CuAu-I Ga0.5Al0.5As, silicon replacing gallium (Si(Ga)) by r2SCAN with HSE06 band edges => (+/0) defect level above the top of the valence band 1.83 eV, (+/0) defect level below the bottom of the conduction band 0.02 eV
orthorhombic Y2TiO5 in Pnma, N on O's site, site 4c at 0.27 0.25 0.38 by hybrid DFT (HSE06) (remark: further charges may be stable) => (0/−) defect level above the top of the valence band 2.04 eV, (0/−) defect level below the bottom of the conduction band 3.15 eV
2H-WSe2, magnesium replacing tungsten (Mg(W)) by r2SCAN+rVV10 with HSE06 band edges (remark: further charges may be stable) => (0/−) defect level above the top of the valence band 0.34 eV, (0/−) defect level below the bottom of the conduction band 1.16 eV, (−/2−) defect level above the top of the valence band 1.07 eV, (−/2−) defect level below the bottom of the conduction band 0.43 eV
ZrSe3 in P2_1/m, fluorine replacing selenium (F(Se)), site multiplicity 2, Wyckoff letter e, coordinates 0.74 0.25 0.45 by hybrid DFT (HSE06) (remark: further charges may be stable) => (+/0) defect level above the top of the valence band 1.00 eV, (+/0) defect level below the bottom of the conduction band 0.04 eV
Mg2C in Fm-3m, Li on Mg's site by DD-RSH-CAM => (0/−) defect level above the top of the valence band 0.09 eV, (0/−) defect level below the bottom of the conduction band 1.46 eV
Cd3BeS4 in I-42m, antisite cadmium on the sulfur sublattice (Cd(S)) by hybrid DFT (HSE06) => (2+/+) defect level above the top of the valence band 1.91 eV, (2+/+) defect level below the bottom of the conduction band 0.79 eV, (+/0) defect level above the top of the valence band 2.22 eV, (+/0) defect level below the bottom of the conduction band 0.49 eV
BaBiSbO6 in P-31c, potassium replacing barium (K(Ba)) by DD-RSH-CAM => (+/0) defect level above the top of the valence band 1.79 eV, (+/0) defect level below the bottom of the conduction band 3.15 eV, (0/−) defect level above the top of the valence band 2.15 eV, (0/−) defect level below the bottom of the conduction band 2.79 eV
chalcopyrite ZnSiAs2, phosphorus replacing silicon (P(Si)) by r2SCAN with HSE06 band edges => (+/0) defect level above the top of the valence band 1.23 eV, (+/0) defect level below the bottom of the conduction band 0.54 eV, (0/−) defect level above the top of the valence band 1.45 eV, (0/−) defect level below the bottom of the conduction band 0.32 eV
m-ZrO2, cobalt in an interstitial position (Co(i)) by r2SCAN with HSE06 band edges => (+/0) defect level above the top of the valence band 4.00 eV, (+/0) defect level below the bottom of the conduction band 1.21 eV, (0/−) defect level above the top of the valence band 4.42 eV, (0/−) defect level below the bottom of the conduction band 0.79 eV
ordered InAs0.75P0.25 in Pmm2, hydrogen in an interstitial position (H(i)) by hybrid DFT (HSE06) => (+/0) defect level above the top of the valence band 0.64 eV, (+/0) defect level below the bottom of the conduction band 0.00 eV
luzonite-type In3GaAs4 in P-43m, interstitial H by hybrid DFT (HSE06) => (+/0) defect level above the top of the valence band 0.58 eV, (+/0) defect level below the bottom of the conduction band 0.00 eV
Ba3Si2As4 in C2/c, oxygen replacing arsenic (O(As)), 8f site at (0.24, 0.43, 0.25) by hybrid DFT (HSE06) => (+/0) defect level above the top of the valence band 1.31 eV, (+/0) defect level below the bottom of the conduction band 0.02 eV
CaZnOS in P6_3mc, antisite oxygen on the sulfur sublattice (O(S)) by DD-RSH-CAM (remark: further charges may be stable) => (2+/0) defect level above the top of the valence band 0.19 eV, (2+/0) defect level below the bottom of the conduction band 4.78 eV, (0/2−) defect level above the top of the valence band 4.56 eV, (0/2−) defect level below the bottom of the conduction band 0.41 eV
K2ThSeS2 in C2/m, yttrium replacing thorium (Y(Th)) by hybrid DFT (HSE06) => (+/−) defect level above the top of the valence band 1.00 eV, (+/−) defect level below the bottom of the conduction band 2.66 eV
ordered ZnSe0.5S0.5 in P-4m2, sulfur self-interstitial (S(i)) by hybrid DFT (HSE06) => (2+/+) defect level above the top of the valence band 0.01 eV, (2+/+) defect level below the bottom of the conduction band 2.75 eV, (+/0) defect level above the top of the valence band 0.45 eV, (+/0) defect level below the bottom of the conduction band 2.31 eV
Sc6MoO12 in R-3, scandium self-interstitial (Sc(i)) by hybrid DFT (HSE06) (remark: further charges may be stable) => (3+/2+) defect level above the top of the valence band 2.91 eV, (3+/2+) defect level below the bottom of the conduction band 0.89 eV, (2+/+) defect level above the top of the valence band 3.60 eV, (2+/+) defect level below the bottom of the conduction band 0.19 eV
alpha-quartz SiO2 in P3221, C on Si's site next to a vacancy of O by PBE0 (remark: C_Si–v_O(0) may not be converged; C_Si–v_O(0) has rearranged away from the named sites) => (0/−) defect level above the top of the valence band 7.06 eV
spinel Y2MgS4, aluminum replacing magnesium (Al(Mg)) by hybrid DFT (HSE06) (remark: further charges may be stable) => (+/0) defect level above the top of the valence band 2.74 eV, (+/0) defect level below the bottom of the conduction band 0.04 eV
C9H8O4S in P-1, fluorine replacing oxygen (F(O)), 2i site at (0.24, 0.61, 0.89) by r2SCAN+rVV10 with HSE06 band edges => (+/−) defect level above the top of the valence band 1.56 eV, (+/−) defect level below the bottom of the conduction band 1.77 eV
Au2O3 in Fdd2, interstitial Li by DD-RSH-CAM (remark: further charges may be stable) => (+/0) defect level above the top of the valence band 2.54 eV, (+/0) defect level below the bottom of the conduction band 0.55 eV
baddeleyite-type HfO2, fluorine-sulfur pair (F(i)–S(O)) by PBE0 (remark: S_O–F_i(+6) can rearrange into a lower defect; S_O–F_i(+6) may not be converged; S_O–F_i(+5) can rearrange into a lower defect; the host may rearrange around S_O–F_i(+5); S_O–F_i(+5) may not be converged; S_O–F_i can rearrange into a lower defect) => (6+/5+) defect level above the top of the valence band 0.74 eV
MgTe in F-43m, I on Te's site by r2SCAN+rVV10 with HSE06 band edges => (+/0) defect level above the top of the valence band 3.11 eV, (+/0) defect level below the bottom of the conduction band 0.22 eV, (0/−) defect level above the top of the valence band 3.33 eV, (0/−) defect level below the bottom of the conduction band 0.00 eV
AgBiS2 in R-3m, vacancy on the silver sublattice (V(Ag)) by r2SCAN with HSE06 band edges => (0/−) defect level above the top of the valence band 0.00 eV, (0/−) defect level below the bottom of the conduction band 1.11 eV
Hf3O3N2 in Cm, carbon replacing oxygen (C(O)), position 2a, x/a = 0.11, y/b = 0, z/c = 0.18 by r2SCAN with HSE06 band edges (remark: further charges may be stable) => (4+/2−) defect level above the top of the valence band 1.92 eV, (4+/2−) defect level below the bottom of the conduction band 2.63 eV
La3ONS2 in C2/m, antisite sulfur on the nitrogen sublattice (S(N)) by hybrid DFT (HSE06) => (+/0) defect level above the top of the valence band 2.88 eV, (+/0) defect level below the bottom of the conduction band 0.04 eV
Bi3In5S12 in C2/m, Sn on Bi's site, site 4i at 0.45 0 0.29 by hybrid DFT (HSE06) => (+/−) defect level above the top of the valence band 0.83 eV, (+/−) defect level below the bottom of the conduction band 1.26 eV
Na3SbO3 in I-43m, vacancy on the oxygen sublattice (V(O)) by r2SCAN with HSE06 band edges (remark: further charges may be stable) => (2+/+) defect level above the top of the valence band 0.51 eV, (2+/+) defect level below the bottom of the conduction band 3.58 eV, (+/0) defect level above the top of the valence band 1.84 eV, (+/0) defect level below the bottom of the conduction band 2.25 eV
InGaZnO4 in P2/m, Mg on Zn's site next to W on In's site, an ordered alloy by PBE0 (remark: Mg_Zn–W_In(+3) may not be converged) => (3+/2+) defect level above the top of the valence band 2.43 eV
Li2CaGeO4 in I-42m, hydrogen in an interstitial position (H(i)) by r2SCAN with HSE06 band edges => (+/−) defect level above the top of the valence band 4.32 eV, (+/−) defect level below the bottom of the conduction band 1.86 eV
ordered Mg0.2Zn0.8S in P3m1, lithium replacing zinc (Li(Zn)), position 1a, x/a = 0, y/b = 0, z/c = 0.8 by r2SCAN with HSE06 band edges (remark: further charges may be stable) => (0/−) defect level above the top of the valence band 0.40 eV, (0/−) defect level below the bottom of the conduction band 3.05 eV
MgBeSi2P4 in I-4, aluminum replacing silicon (Al(Si)), 2d position, fractional coordinates 0, 0.5, 0.75 by r2SCAN with HSE06 band edges => (0/−) defect level above the top of the valence band 0.21 eV, (0/−) defect level below the bottom of the conduction band 1.77 eV
BaAu2O4 in I4_1/a, gold self-interstitial (Au(i)) by hybrid DFT (HSE06) (remark: further charges may be stable) => (+/0) defect level above the top of the valence band 2.44 eV, (+/0) defect level below the bottom of the conduction band 0.66 eV